First-principles data

r²SCAN run on LaZnAl₁₁O₁₉ in P6₃mc finished: one-dimensional rms displacement of La atoms at 0 K = 0.034 Å, one-dimensional rms displacement of Zn atoms at 0 K = 0.037 Å, one-dimensional rms displacement of Al atoms at 0 K = 0.041 Å, one-dimensional rms displacement of O atoms at 0 K = 0.049 Å
r²SCAN run on Zn4B6O12Se in I-43m finished: one-dimensional rms displacement of Zn atoms at 0 K = 0.040 Å, one-dimensional rms displacement of B atoms at 0 K = 0.048 Å, one-dimensional rms displacement of O atoms at 0 K = 0.050 Å, one-dimensional rms displacement of Se atoms at 0 K = 0.039 Å